DFT results

Within r2SCAN, BaMg4Zn9 (space group I4/mcm) is found to have a unscreened plasma energy of free electrons of 2.94 eV, a least unscreened plasma energy over polarisations of 2.80 eV, a lowest plasmon of 11.13 eV, a plasmonic quality −ε1/ε2 at 633 nm of 0.41, a sunlight absorbed by an opaque piece of 29 % and a daylight through a 10 nm film of 14 %.
Within a dielectric-dependent hybrid+SOC, the β-Ga₂O₃/β-In₀.₂₅Al₀.₇₅GaO₃ heterojunction, coherently strained to (001)-oriented β-Ga₂O₃ is found to have an electron barrier from the first layer into the second of 0.443 eV, a theoretical first layer's gap of 5.041 eV and a theoretical second layer's gap of 5.496 eV.